First-principles data

Compound	Symmetry	Method	Remark	Result
lead tungsten oxide PbWO4	I4_1/amd, #141	SevenNet-0 (machine-learned potential)	-	unit cell volume (24 atoms) 435.8 Å³
ZrSi3C4	P3m1, #156	DFT (PBEsol)	-	unit cell volume 93.79 Å³; number of formula units Z 1
IrIn7As8S32	I-4, #82	r2SCAN+rVV10	-	unit cell volume (Z = 2) 2407 Å³; volume per atom 25.07 Å³
Ag2ClBr	Fmm2, #42	HSE06 hybrid DFT	-	unit cell volume 1051 Å³; number of formula units Z 8; volume per atom 32.85 Å³
Rb3Ta2AsS11	Cc	B3LYP	-	unit cell volume (68 atoms) 2063 Å³
MoSSe	P6_3mc, #186	GFN1-xTB (tight binding)	doubtful: it relaxed to a cell whose proportions differ from the given one's by over 8%	unit cell volume 113.4 Å³; number of formula units Z 2
InBa2AsO6	Fm-3m, #225	DFT (PBEsol)	-	unit cell volume 521.9 Å³; number of formula units Z 4; volume per atom 13.05 Å³
L21 Co2ZnGe	-	DFT (PBEsol)	doubtful	unit cell volume 181.3 Å³; number of formula units Z 4